DFT results

Mg2PN3 (space group Cmc21), electron carriers
functional: PBEsol on HSE06 bands
maximum phonon energy: 140 meV

Ga2InLa3 (space group P4/mmm)
functional: DFT (r2SCAN)
maximum phonon energy: 21 meV

NbSiAs (space group P4/nmm)
functional: DFT (r2SCAN)
maximum phonon energy: 57 meV

Cu4Zr3Ge2 (space group P-62m)
functional: DFT (r2SCAN)
maximum phonon energy: 33 meV

PdSr (space group Cmcm)
functional: DFT (r2SCAN)
maximum phonon energy: 19 meV

Au2Nb3 (space group I4/mmm)
functional: DFT (r2SCAN)
maximum phonon energy: 31 meV